orthorhombic Ta3NbRu6 in Amm2 was studied in r2SCAN, where its unit cell volume equals 313.4 Å³ and its number of formula units Z equals 2.
CaLu2O4 in Fd-3m was studied in PBEsol, where its volume of the conventional unit cell equals 825.4 Å³ and its number of atoms in the cell equals 56.